DFT results

- PtTeSe on MoSTe: HSE06 with r²SCAN's spin-orbit shift (remark: unreliable, as it has next to no gap) calculated lower sheet's gap 1.49 eV, calculated upper sheet's gap 1.13 eV
- Yb2Ni12P7 [P-6]: GGA-PBE energy of formation -0.74 eV/atom
- Ta3NbHf2C6 [P3m1]: OFR2 density of states within about 0.4 eV of the Fermi level 0.294 states/eV per atom
- Ti2TaNbTe2 [P4mm]: HSE06+D3(BJ) density of states within about 0.4 eV of the Fermi level 0.471 states/eV per atom
- C16H12Br2N4Zn [P-1]: r²SCAN+rVV10 energy of formation -0.03 eV/atom
- CaWS4 [P2/c]: WC mean electron mass 1.17 m_e
- MgHf [Pmmn]: r²SCAN resistivity times mean free path along worst axis 67.2 ×10⁻¹⁶ Ω m²
- AgNi2F6 [P42/mnm]: HSE electronic permittivity 2.94, refractive index 1.71, birefringence 0.007, reflectance below the gap 0.069, electronic polarisability 10.3 Å³ per formula unit
- Mg2Rh [I4/mmm]: r²SCAN energy of formation -0.43 eV/atom
- Ti6FeCo [Amm2]: r²SCAN net moment 0.00 μB/atom
- ZrNiRhZn [I-4m2]: r²SCAN quadrupole coupling size (Zn) 4.10 MHz, highest NQR line (Zn) 1.23 MHz
- Hf10Ga6C [P-31m]: r²SCAN interband ε2 (0.5 eV) 45, interband ε2 (0.75 eV) 43, interband ε2 (1 eV) 33, interband ε2 (1.25 eV) 23, interband ε2 (1.5 eV) 22, interband ε2 (2 eV) 18
- La6SnSe5 [C2/m]: r²SCAN+rVV10 mean Bader charge (La) 1.55 e, mean Bader charge (Sn) -1.82 e, mean Bader charge (Se) -1.50 e
- K2CrH2F8 [P21/c]: r²SCAN+U bulk over shear modulus 1.58, longitudinal sound speed 3.65 km/s, transverse sound speed 2.14 km/s, mean sound speed 2.37 km/s, Debye temperature 296 K, minimum lattice thermal conductivity 0.78 W/(m K)
- Bi2O3 [Pm]: r²SCAN + SOC valence spin splitting 5 meV, valence spin splitting coefficient α 0.11 eV Å, conduction spin splitting 180 meV
- BaCa2Pt7B2 [R-3m]: r²SCAN electrons per atom (filled shells, Ba 5p) 5.9, band centre from the Fermi level (filled shells, Ba 5p) -13.26 eV, electrons per atom (filled shells, Pt 5d) 9.0, band centre from the Fermi level (filled shells, Pt 5d) -3.57 eV, electrons per atom (filled shells, B 2p) 2.6, band centre from the Fermi level (filled shells, B 2p) -5.13 eV
- Ba2HfS4 [I4/mmm]: HSE06 + SOC undoped Seebeck coefficient (900 K) -658 μV/K
- Ga7Te10 [R32]: r²SCAN+rVV10 bulk modulus 25 GPa
- Ba3Au2 [P-3m1]: r²SCAN unscreened plasma energy of free electrons 3.25 eV, least unscreened plasma energy over polarisations 3.16 eV, lowest plasmon 8.75 eV, plasmonic quality −ε1/ε2 at 633 nm 0.89, sunlight absorbed by an opaque piece 44 %, daylight through a 10 nm film 59 %
- Ba2Ta2O7 [C2/m]: r²SCAN bulk modulus 54 GPa
- HgAsP [P41212]: r²SCAN+rVV10 shear modulus 26 GPa, Young's modulus 67 GPa
- SrRhCu2 [R3m]: r²SCAN mean interband ε2 from 800 to 2500 nm 19
- Sr7In3O2 [Cmmm]: r²SCAN magnetisation 0.010 T, spin polarisation at Fermi level -12 %
- MgZnSeS [R3m], T = 600 K: r²SCAN lattice thermal conductivity 7.4 W/(m K), isotopically pure lattice thermal conductivity 7.5 W/(m K), lattice thermal conductivity in 100 nm grains 4.9 W/(m K), lattice thermal diffusivity 4.2 mm²/s, isochoric heat capacity 1.78 MJ/(m³ K), heat capacity weighted anharmonic linewidth percent of frequency 2.5
- C4H6I2S3 [P21/c]: r²SCAN+rVV10 energy of formation -0.05 eV/atom
- Sc2InC [R3m]: r²SCAN density 4.864 g/cm³, mean distance to the nearest neighbour 2.520 Å, lattice constant a 3.336 Å, lattice constant c 23.03 Å, mean distance from the Sc site to its 3 nearest neighbours 2.284 Å
- LaAu2InAl [P4/nmm]: r²SCAN field gradient Vzz (La) 6.19 ×10²¹ V/m², field gradient's asymmetry (La) 0.00, quadrupole coupling size (La) 30.8 MHz, highest NQR line (La) 6.60 MHz, field gradient Vzz (In) -5.57 ×10²¹ V/m², field gradient's asymmetry (In) 0.00
- SrCoNi [Imma]: r²SCAN permittivity at 633 nm (ε1) -4.3, permittivity at 633 nm (ε2) 20
- CaCu2SnS4 [I-42m]: HSE electronic permittivity 5.94, refractive index 2.44, birefringence 0.047, reflectance below the gap 0.175, electronic polarisability 26.4 Å³ per formula unit
- Nd2Te3 [Pnma], (001) surface, ending in half a plane of Nd over Te: r²SCAN+rVV10 filled surface states above valence top 0.18 eV, tensile surface stress averaged over directions 0.3 N/m
- CaMgTl2I6 [Pm]: rVV10 lowest optical phonon at the zone centre (negative if imaginary) 22.27 cm⁻¹
- VCrPt4 [Pmmm], uniaxial [010] strain of +3%, laterally clamped: AM05 net moment 0.26 μB/atom